We ran r2SCAN shifted to the HSE06 gap on antiperovskite Mg3BiN and found that its long-wavelength limit of the optical refractive index n∞ is 3.42, its optical permittivity ε_opt is 11.7, its refractive index at 589 nm is 3.98, its absorption threshold for vertical transitions at α = 1 μm⁻¹ is 1.48 eV, its theoretical offset of the absorption onset above the band gap is 0.22 eV and its absorption threshold for vertical transitions at α = 10 μm⁻¹ is 1.92 eV.
We ran r2SCAN+rVV10 on Ta2O5 (C2/m) and found that its percentage change in lattice constant a for a volume change of 1% is 0.28, its percent change in lattice parameter b per 1% change in volume is 0.33 and its % change in c per 1% change in cell volume is 0.39.
We ran DFT (r2SCAN) on Co4Se3S5 (R3) and found that its theoretical density is 6.035 g/cm³, its mean nearest-neighbour distance is 2.301 Å, its unit-cell parameter a is 7.870 Å, its length of lattice vector c is 9.740 Å, its avg. distance from S to its 4 NNs is 2.310 Å and its avg. distance from Se to its 4 NNs is 2.368 Å.
When In2PaCl6 (P21/c) is calculated with hybrid DFT (HSE06), the theoretical band gap Eg is 3.26 eV.
We ran r2SCAN+U on Mg2CrV3O8 (R-3) (temperature: 300 K) and found that its intragranular κ_lat along the a axis (grain size 100 nm) is 14 W m⁻¹ K⁻¹, its phonon thermal conductivity in the b direction inside one 100 nm grain is 14 W m⁻¹ K⁻¹ and its κL along c in a single 100 nm grain is 15 W m⁻¹ K⁻¹.
We ran DFT-PBEsol on Pb2BeCd3Se6 (P3m1) and found that its directionally averaged hole effective mass (harmonic mean) is 0.350 m0.
When hexagonal MoS2 (0001) on top of CdCN2 (11-20) is calculated with r2SCAN+rVV10, the ideal work of separation is 0.37 J/m^2, the minimum atom–atom distance between film and substrate is 2.92 Å and the interface dipole is -0.16 eV.
When Ag(C8H6ON4S)(PF6) (Cm) is calculated with hybrid DFT (HSE06), the theoretical Eg^dir is 2.68 eV and the theoretical Eg (with SOC) is 2.66 eV.